Simulation summary

Calculations on Co on the Mo site (Co_Mo) in MoTeO6 in No. 148 (equilibrated with the crystal's decomposition phases) with r2SCAN with HSE06 band edges (remark: further charges may be stable) yield an E_form at the VBM (q = +2) of 1.54 eV, an E_form at the VBM (q = 0) of 4.26 eV, an E_form at the VBM (q = -1) of 5.54 eV and an E_form at the VBM (q = -2) of 7.05 eV.
With r2SCAN+rVV10 with HSE06 band edges, we obtain for R-3m CdCN2(11-20) on I41/amd YVO4(100) a valence band offset (CdCN2 relative to YVO4) of 2.15 eV and a conduction band offset (CdCN2 relative to YVO4) of 1.29 eV.
Calculations on Ba2Cu3ZnF14 in C2/c with r²SCAN yield a Ba 5p orbital occupancy per atom of 6.0, an occupied Ba 5p band centre relative to the VBM of -10.28 eV, a Cu 3d orbital occupancy per atom of 8.8, an occupied Cu 3d band centre relative to the VBM of -3.72 eV, a Zn 3d orbital occupancy per atom of 10 and an occupied Zn 3d band centre relative to the VBM of -4.48 eV.
Calculations on Mg3NiRh2Zn3 in P-62m with r²SCAN yield an interband imaginary permittivity ε″ at 3 eV of 12 and an interband imaginary permittivity ε″ at 5 eV of 4.5.